formula & space group & system & theory & remark & result \\
\hline
Na$_{2}$KBO$_{3}$ & Pmmn & H$_\text{i}$ & HSE06 hybrid DFT & - & (+1/-1) thermodynamic transition level above the valence band edge 3.09 eV; (+1/-1) thermodynamic transition level below the conduction band edge 1.58 eV \\
AuYBaTe$_{3}$ & P2$_{1}$/m & - & r²SCAN+rVV10 & - & energy above the convex hull 18 meV atom⁻¹; E$_{coh}$ 4.42 eV/atom; density 6.81 g/cm³; ΔH$_{f}$ (incl. SOC) -1.424 eV/atom \\
Pd$_{6}$YSi & P4/mmm & - & DFT (PBEsol) & - & minimum optical phonon frequency ω$_{min}$ at the Γ point (imaginary modes negative) 46.44 cm-1 \\
wurtzite AlN & P63mc & interstitial H next to interstitial N & HSE06 hybrid DFT & H_i–N_i(-4) may not be converged & binding energy E$_{b}$ (H$_\text{i}$[-1] + N$_\text{i}$[-3] → (H$_\text{i}$–N$_\text{i}$)[-4], positive if bound) -0.79 eV \\